Crystal	Symmetry	Functional	Unit cell volume (hexagonal axes, Z = 3) [Å³]
B2Al3P4As	R3m	PET-MAD-S 1.6 (machine-learned potential)	521.6